DFT results

## Ge2ZrTiO6 (I4mm)
DFT (PBEsol) results
cell volume V (20 atoms): 263.5 Å³

## N3 Nb2 Ti1 (C2/m, monoclinic)
SevenNet-l3i5 (machine-learned potential) results
cell volume V: 253.4 Å³
number of atoms in the cell: 24

## Cu8 Y1 Zn3 (P3m1, trigonal)
DFT (r2SCAN) results
cell volume V (Z = 1): 164.5 Å³

## orthorhombic NaO4Cl (Cmcm, orthorhombic)
RPBE+D3 results
cell volume V: 344.3 Å³
number of atoms in the cell: 24

## Pd1 Pt3 Si8 Ti4 (Pm, monoclinic)
PET-OMat-S (machine-learned potential) results
cell volume V (Z = 1): 253.0 Å³

## Au1 Bi1 (P63/mmc, hexagonal)
DFT (PBEsol) results
cell volume V (4 atoms): 100.0 Å³

## TiMoS4 (R3m)
HSE06+D3(BJ) results
cell volume V (hexagonal axes, 18 atoms): 309.0 Å³

## CsFeO2 (P21)
r2SCAN+U results
cell volume V (24 atoms): 487.4 Å³
volume per atom: 20.31 Å³